DFT results

amorphous Co74P21Ga5
functional: DFT (r2SCAN)
remark: a learned potential made the glass
vibrational entropy S$_{vib}$ at 300 K: 3.37 k_B per atom
zero-point energy per atom: 40.9 meV/atom

amorphous In$_{0.66}$Al$_{0.16}$Ga$_{0.11}$Sn$_{0.07}$O$_{1.535}$
functional: r2SCAN+rVV10
remark: a learned potential made the glass
vibrational entropy S$_{vib}$ at 300 K: 2.50 k_B per atom
zero-point energy per atom: 66.5 meV/atom

amorphous Nb$_{0.62}$Ti$_{0.2}$Al$_{0.11}$Si$_{0.07}$O$_{2.255}$
functional: r2SCAN+rVV10
remark: a learned potential made the glass
vibrational entropy S$_{vib}$ at 300 K: 2.16 k_B per atom
zero-point energy per atom: 76.3 meV/atom

amorphous HfSiO$_x$N$_y$ (Hf:Si = 74:26, O:N = 89:11)
functional: r2SCAN+rVV10
remark: a learned potential made the glass
vibrational entropy S$_{vib}$ at 300 K: 2.26 k_B per atom
zero-point energy per atom: 77.2 meV/atom

amorphous Ge$_{18}$Sb$_{19}$Te$_{63}$
functional: r2SCAN+rVV10
remark: a learned potential made the glass
vibrational entropy S$_{vib}$ at 300 K: 5.88 k_B per atom
zero-point energy per atom: 18.3 meV/atom

amorphous Ge$_{12}$Si$_{30}$Te$_{58}$
functional: r2SCAN+rVV10
remark: a learned potential made the glass
vibrational entropy S$_{vib}$ at 300 K: 4.85 k_B per atom
zero-point energy per atom: 31.0 meV/atom

amorphous Hf$_{0.58}$Zr$_{0.23}$La$_{0.19}$O$_{1.905}$
functional: r2SCAN+rVV10
remark: a learned potential made the glass
vibrational entropy S$_{vib}$ at 300 K: 2.55 k_B per atom
zero-point energy per atom: 64.4 meV/atom

amorphous SiZrSrMgO$_x$N$_y$ (Si:Zr:Sr:Mg = 56:23:16:5, O:N = 46:54)
functional: r2SCAN+rVV10
remark: a learned potential made the glass
vibrational entropy S$_{vib}$ at 300 K: 1.89 k_B per atom
zero-point energy per atom: 89.8 meV/atom

amorphous Si–B–N–H (5 at.% Si, 60 at.% B, 27 at.% N and 8 at.% H, density 2.475 g/cm³)
functional: r2SCAN+rVV10
remark: a learned potential made the glass
vibrational entropy S$_{vib}$ at 300 K: 0.850 k_B per atom
zero-point energy per atom: 143 meV/atom

amorphous Fe60B32Y8
functional: DFT (r2SCAN)
remark: a learned potential made the glass
vibrational entropy S$_{vib}$ at 300 K: 2.80 k_B per atom
zero-point energy per atom: 55.0 meV/atom

amorphous Al$_{0.41}$Si$_{0.35}$Ba$_{0.24}$O$_{1.555}$
functional: r2SCAN+rVV10
remark: a learned potential made the glass
vibrational entropy S$_{vib}$ at 300 K: 2.13 k_B per atom
zero-point energy per atom: 87.2 meV/atom

amorphous Co69Nb17W14
functional: DFT (r2SCAN)
remark: a learned potential made the glass
vibrational entropy S$_{vib}$ at 300 K: 3.85 k_B per atom
zero-point energy per atom: 33.5 meV/atom

amorphous Ta$_{0.6}$Zr$_{0.32}$Ba$_{0.08}$O$_{2.22}$
functional: r2SCAN+rVV10
remark: a learned potential made the glass
vibrational entropy S$_{vib}$ at 300 K: 2.43 k_B per atom
zero-point energy per atom: 69.7 meV/atom

amorphous Nb$_{0.5}$Zr$_{0.5}$O$_{2.25}$
functional: r2SCAN+rVV10
remark: a learned potential made the glass
vibrational entropy S$_{vib}$ at 300 K: 2.27 k_B per atom
zero-point energy per atom: 70.7 meV/atom

amorphous As$_{28}$Ge$_{38}$Se$_{34}$
functional: r2SCAN+rVV10
remark: a learned potential made the glass
vibrational entropy S$_{vib}$ at 300 K: 4.62 k_B per atom
zero-point energy per atom: 28.1 meV/atom

amorphous Si$_{0.74}$B$_{0.26}$O$_{1.87}$
functional: r2SCAN+rVV10
remark: a learned potential made the glass; the cells have voids
vibrational entropy S$_{vib}$ at 300 K: 1.65 k_B per atom
zero-point energy per atom: 111 meV/atom

amorphous Co78Nb15B7
functional: DFT (r2SCAN)
remark: a learned potential made the glass
vibrational entropy S$_{vib}$ at 300 K: 3.52 k_B per atom
zero-point energy per atom: 38.9 meV/atom

amorphous AlSiHfO$_x$N$_y$ (Al:Si:Hf = 49:32:19, O:N = 80:20)
functional: r2SCAN+rVV10
remark: a learned potential made the glass
vibrational entropy S$_{vib}$ at 300 K: 1.73 k_B per atom
zero-point energy per atom: 91.8 meV/atom

amorphous HfAlO$_x$N$_y$ (Hf:Al = 89:11, O:N = 57:43)
functional: r2SCAN+rVV10
remark: a learned potential made the glass
vibrational entropy S$_{vib}$ at 300 K: 2.42 k_B per atom
zero-point energy per atom: 69.8 meV/atom

amorphous Ge$_8$S$_{65}$Te$_{27}$
functional: r2SCAN+rVV10
remark: a learned potential made the glass
vibrational entropy S$_{vib}$ at 300 K: 4.49 k_B per atom
zero-point energy per atom: 35.0 meV/atom

amorphous BSiO$_x$N$_y$ (B:Si = 50:50, O:N = 92:8)
functional: r2SCAN+rVV10
remark: a learned potential made the glass
vibrational entropy S$_{vib}$ at 300 K: 1.62 k_B per atom
zero-point energy per atom: 117 meV/atom

amorphous B61Si23Y16 oxide
functional: r2SCAN+rVV10
remark: a learned potential made the glass
vibrational entropy S$_{vib}$ at 300 K: 1.71 k_B per atom
zero-point energy per atom: 113 meV/atom

amorphous O$_{0.6667}$Al$_{0.1667}$P$_{0.1667}$
functional: r2SCAN+rVV10
remark: a learned potential made the glass
vibrational entropy S$_{vib}$ at 300 K: 1.74 k_B per atom
zero-point energy per atom: 102 meV/atom

amorphous La$_{0.75}$Hf$_{0.25}$O$_{1.625}$
functional: r2SCAN+rVV10
remark: a learned potential made the glass
vibrational entropy S$_{vib}$ at 300 K: 3.04 k_B per atom
zero-point energy per atom: 52.5 meV/atom

amorphous Ge10As5Te85
functional: r2SCAN+rVV10
remark: a learned potential made the glass
vibrational entropy S$_{vib}$ at 300 K: 6.00 k_B per atom
zero-point energy per atom: 18.1 meV/atom

amorphous Ga$_{0.5}$Zn$_{0.27}$In$_{0.23}$O$_{1.36}$
functional: r2SCAN+rVV10
remark: a learned potential made the glass
vibrational entropy S$_{vib}$ at 300 K: 2.55 k_B per atom
zero-point energy per atom: 65.2 meV/atom

amorphous HfSiO$_x$N$_y$ (Hf:Si = 62:38, O:N = 73:27)
functional: r2SCAN+rVV10
remark: a learned potential made the glass
vibrational entropy S$_{vib}$ at 300 K: 2.12 k_B per atom
zero-point energy per atom: 82.5 meV/atom

amorphous Ge$_{47}$In$_{13}$Te$_{40}$
functional: r2SCAN+rVV10
remark: a learned potential made the glass
vibrational entropy S$_{vib}$ at 300 K: 5.28 k_B per atom
zero-point energy per atom: 22.5 meV/atom

amorphous Ge$_{11}$Se$_{18}$Te$_{71}$
functional: r2SCAN+rVV10
remark: a learned potential made the glass
vibrational entropy S$_{vib}$ at 300 K: 5.87 k_B per atom
zero-point energy per atom: 19.4 meV/atom

amorphous 90.7SiO2-9.3La2O3 (mol%)
functional: r2SCAN+rVV10
remark: a learned potential made the glass
vibrational entropy S$_{vib}$ at 300 K: 1.92 k_B per atom
zero-point energy per atom: 96.6 meV/atom

amorphous S$_{18}$Sb$_{53}$Se$_7$Te$_{22}$
functional: r2SCAN+rVV10
remark: a learned potential made the glass
vibrational entropy S$_{vib}$ at 300 K: 5.47 k_B per atom
zero-point energy per atom: 21.9 meV/atom

amorphous Ge$_{44}$Se$_{35}$Te$_{21}$
functional: r2SCAN+rVV10
remark: a learned potential made the glass
vibrational entropy S$_{vib}$ at 300 K: 5.10 k_B per atom
zero-point energy per atom: 24.3 meV/atom